First-principles data

Q: What does AMSET without the carriers' screening of phonons (r2SCAN's bands fitted to HSE06's, with spin-orbit coupling) give for Na2GeP2 (Ibam)?
A: The relative contribution of polar optical phonons to hole scattering in the pure crystal at 900 K is 93 %, the p-type power factor anisotropy at 900 K (AMSET, best-axis peak over worst-axis value at the same doping) is 4.4, the maximum p-type power factor along the best axis at 900 K from AMSET is 6.4 μW/(cm K²), the σ (p = 10¹⁹ cm⁻³, 900 K, AMSET) is 2 S/cm and the AMSET carrier mobility at a p-type doping level of 10¹⁹ cm⁻³ and T = 900 K is 1 cm2/V·s.